Calculated properties

Task: estimate the r2SCAN+U+rVV10 result for MnTeF2 (R-3m).
Answer: net moment 1.2 μB per atom

Task: estimate the r²SCAN result for La3ScAl8 (R3m).
Answer: unscreened plasma energy of free electrons 2.85 eV, least unscreened plasma energy over polarisations 2.71 eV, lowest plasmon 13.43 eV, plasmonic quality −ε1/ε2 at 633 nm 0.07, sunlight absorbed by an opaque piece 37 % and daylight through a 10 nm film 16 %

Task: estimate the AM05 result for Ta substituting for Ca in orthorhombic CaZrO3 (Pnma) (25% Ta) (remark: doubtful: the moment doesn't fit the electron count, so bands are partly filled on this k-mesh).
Answer: net spin moment of the cell 0.710 μB and largest spin moment on one atom 0.283 μB

Q: What does r2SCAN+U give for YCrIrO6 (P-31c)?
A: The energy above hull is 46 meV/atom, the density is 6.57 g/cm³ and the formation energy with spin-orbit coupling is -2.178 eV/atom.

Q: What does r2SCAN+D4 give for Nb3Te2 (I4/mmm)?
A: The barrier to sliding is 2.96 meV/Å² and the barrier to sliding, at the harder gap if there are two is 2.96 meV/Å².

Task: estimate the GGA-PBEsol result for defect chalcopyrite cadmium indium telluride.
Answer: energy of formation -0.3 eV per atom

Task: estimate the r²SCAN result for Ba2Mg6ZnIn (R-3m).
Answer: unscreened plasma energy of free electrons 2.54 eV, least unscreened plasma energy over polarisations 1.80 eV, lowest plasmon 9.35 eV, plasmonic quality −ε1/ε2 at 633 nm 0.38, sunlight absorbed by an opaque piece 36 % and daylight through a 10 nm film 23 %

Q: What does r²SCAN give for Na2ScPuS4 (P2/m)?
A: The field gradient Vzz (Sc) is 0.79 ×10²¹ V/m², the field gradient's asymmetry (Sc) is 0.82, the quadrupole coupling size (Sc) is 4.19 MHz and the highest NQR line (Sc) is 0.834 MHz.

Q: What does r²SCAN give for CsNa2TcO4 (I-42m)?
A: The energy above hull is 50 meV/atom, the cohesive energy is 4.28 eV/atom and the density is 4.01 g/cm³.

Task: estimate the GGA-PBEsol result for KNaZn2P2 (P-3m1) (remark: doubtful).
Answer: static permittivity 13

Task: estimate the r²SCAN result for Ba3(PSe4)(PO4) (P-1).
Answer: shear modulus 14.6 GPa, Young's modulus 38.5 GPa, Poisson ratio 0.32, density 4.72 g/cm³, hydrostatic bulk modulus 34.8 GPa and universal anisotropy index 1.3

Q: What does MACE-MPA-0 (machine-learned potential) give for Sr2Cu2ZnO2S2 (I4/mmm)?
A: The energy of formation is -1.5 eV per atom.